{"compound": "Bi₇O₉Rb₃Te₃", "space_group": "P6₃", "method": "DFT-r2SCAN", "magnetic moment [μB per formula unit]": 0.00}
{"compound": "CdNi", "space_group": "Fd3̄m", "method": "DFT-r2SCAN", "magnetic moment [μB per formula unit]": 0.47}
{"compound": "MgTi2Si2", "space_group": "P4/mbm", "method": "DFT-r2SCAN", "total magnetic moment [μB/formula unit]": 0.00}
{"compound": "Al₂Co₂Ti", "space_group": "R3m", "method": "DFT-r2SCAN", "remark": "another spin order may be lower", "magnetic moment [μB per formula unit]": 1.90}
{"compound": "CoNb₂Ni₃", "space_group": "P6₃/mmc", "method": "HISS", "total spin moment [μB per formula unit]": 4.99}
{"compound": "Ca2H3Br", "space_group": "P-3m1", "method": "r²SCAN+rVV10", "magnetic moment [μB/formula unit]": 0.00}
{"compound": "FeLaO₃", "space_group": "P31c", "method": "r²SCAN+U", "magnetic moment per formula unit [μB]": 0.00}
{"compound": "AlCu₈", "space_group": "P3̄1m", "method": "DFT-r2SCAN", "magnetic moment [μB per formula unit]": 0.00}